Computed values

Crystal, Symmetry, Method, Result
SnHgAg2Se3Te, Cm, MACE-MPA-0+D3(BJ) (machine-learned potential), volume of the conventional unit cell 465.7 Å³; number of atoms in the cell 16
MoHfSi, P-62m, PET-OMAD-S (machine-learned potential), conventional cell volume (Z = 3) 145.2 Å³; volume per atom 16.14 Å³
ZnSrCs2Br6, Fm-3m, r2SCAN+rVV10, cell volume V (40 atoms) 1376 Å³
NiCoFe2, Pmmm, PBEsol, unit cell volume 43.01 Å³; number of atoms in the cell 4